DFT results

- orthorhombic HgPbS in Pmn21: LDA unit cell volume (Z = 2) 163.5 Å³
- trigonal Cd2SbBr in P3m1: PBE+D3(BJ) unit cell volume 361.8 Å³, number of atoms in the cell 12
- V7Ir in Im-3m: MACE-MPA-0 (machine-learned potential) unit cell volume (16 atoms) 216.2 Å³
- monoclinic Al2Se3 (dialuminum triselenide) in Cc: r2SCAN+rVV10 unit cell volume (Z = 4) 495.5 Å³
- tetragonal Ba4Ge in I4/m: PET-OMAD-S (machine-learned potential) unit cell volume (Z = 2) 475.6 Å³
- hexagonal AlSb (aluminium antimonide) in P63/mmc: sX-LDA unit cell volume (Z = 2) 88.94 Å³
- tetragonal CaLa2Hg3 in P4/mmm: HISS unit cell volume (6 atoms) 176.5 Å³
- rhombohedral VFeF6 in R-3: PET-OMat-S (machine-learned potential) unit cell volume (hexagonal axes) 329.2 Å³, number of atoms in the cell 24